{"compound": "Ta4B3", "space_group": "Cmcm", "method": "PET-MAD, harmonic, at constant volume, on a structure that the potential relaxed and DFT didn't", "harmonic heat capacity at 298 K by a learned potential [J/(mol K)]": 136.5}
{"compound": "CuAu-type CuInSe2", "method": "r²SCAN", "mean linear thermal expansivity at room temperature [×10⁻⁶ K⁻¹]": 8.372, "thermodynamic Grüneisen parameter γ_th at room temperature": 0.963, "C_P(T = 300 K) [J/(mol K)]": 96.36, "S(298.15 K) [J/(mol K)]": 158.76, "expt.": "CuInSe2 (I-42d): linear thermal expansion coefficient = 6.6 10⁻⁶/K, standard entropy = 163 J/(mol K) (298 K, EMF)"}
{"compound": "WPd2Pt3", "space_group": "Cmmm", "method": "r²SCAN", "hull distance [meV per atom]": 26, "cohesive energy E_c [eV/atom]": 5.73, "total density of states (TDOS) at E_F [per eV per atom]": 0.59, "unenhanced Sommerfeld coefficient γ [mJ/(mol K²)]": 8.34, "ρ [g/cm^3]": 18, "E_form (SOC) [eV/atom]": -0.183}
{"compound": "Mn2Fe3Pt3", "space_group": "R3m", "system": "at 12 GPa", "method": "PBEsol+DMFT", "Sommerfeld coefficient γ [mJ/(mol K²)]": 101.92}
{"compound": "ordered Sr0.5Ca0.5MoO4", "space_group": "I-4", "method": "r²SCAN", "mean linear thermal expansivity at room temperature [×10⁻⁶ K⁻¹]": 12.04, "thermodynamic Grüneisen parameter γ_th at room temperature": 1.249, "C_P(T = 300 K) [J/(mol K)]": 114.96, "S(298.15 K) [J/(mol K)]": 126.54}
{"compound": "LuCoTl2", "space_group": "Pmma", "system": "double counting: fixed, bands: r2scan, kelvin: 600", "method": "r²SCAN+DMFT at 600 K with a fixed double counting", "magnetic-ion share of the DMFT DOS at the gap edge where that share is smaller (0 if gapless or if a wide band sets the gap) [%]": 0.00, "electronic heat capacity coefficient by DMFT [mJ/(mol K²)]": 19.2}
{"compound": "Ba2SrAlGe2", "space_group": "Ibam", "method": "r²SCAN", "hull distance [meV per atom]": 98, "cohesive energy E_c [eV/atom]": 3.40, "total density of states (TDOS) at E_F [per eV per atom]": 0.32, "unenhanced Sommerfeld coefficient γ [mJ/(mol K²)]": 4.50, "ρ [g/cm^3]": 4.45}
{"compound": "NiMn2O6", "space_group": "P-31m", "method": "r²SCAN+U", "hull distance [meV per atom]": 139, "total density of states (TDOS) at E_F [per eV per atom]": 0.27, "unenhanced Sommerfeld coefficient γ [mJ/(mol K²)]": 5.67, "ρ [g/cm^3]": 5.16}